DFT results

pyrochlore-type La2Zr2O7, lanthanum vacancy, at the chemical potential limit most favorable to the defect by r2SCAN with HSE06 band edges => defect formation energy ΔH_D,q (q = +3, E_F = E_V) 3.13 eV, defect formation energy ΔH_D,q (q = +2, E_F = E_V) 3.51 eV, defect formation energy ΔH_D,q (q = 0, E_F = E_V) 5.56 eV, defect formation energy ΔH_D,q (q = -3, E_F = E_V) 8.81 eV
SrReH9 (space group P63/mmc, #194) by r2SCAN => conduction-band effective mass 1.50 m₀
Dy2Co3Ge5 (space group C2/c, #15) by r2SCAN => 5d orbital population per Dy atom (occupied states) 2.3, mean energy of the filled dysprosium 5d states measured from the Fermi level -3.12 eV, 3d orbital population per Co atom (occupied states) 8.0, mean energy of the filled cobalt 3d states measured from the Fermi level -1.81 eV, 4s orbital population per Ge atom (occupied states) 1.4, mean energy of the filled germanium 4s states measured from the Fermi level -9.13 eV
Ti3Mo2Cu (space group P4/mmm, #123) by PET-OMat-S (machine-learned potential) => volume 15.5 Å³ per atom